First-principles data

rVV10 predicts that MgSnO2 (space group I4mm) (under biaxial strain of +1% in the (100) plane, other dimensions fixed) has a softest optical mode frequency at q = 0 (negative if unstable) of 196.2 cm⁻¹.
hybrid DFT (HSE06) gives lithium borocarbide (LiBC) (space group P6_3/mmc) a calculated min. direct gap of 1.94 eV and a calculated band gap in the presence of spin-orbit coupling of 1.62 eV.